Calculated properties

The (110) surface plane of RhPt4 (I4/m) (outermost layer a half-occupied layer of Rh, subsurface Pt) was studied in r2SCAN, where its work function equals 5.02 eV.
Within r2SCAN with spin–orbit coupling, silica (SiO2) (Cmce) is found to have a r2SCAN gap with the coupling of 6.12 eV. Experimentally, SiO2 (phase not stated) has a band gap of 9.0 eV (300 K).
Within HSE06, In6AsO12 (R-3) is found to have a calculated band gap of 0.45 eV.
Within HSE06, a substitutional S atom complexed with a substitutional Se atom in diamond cubic silicon is found to have a net spin moment (charge +2) of 0 μB, a net spin moment (charge +1) of 1 μB and a net spin moment (charge 0) of 0 μB.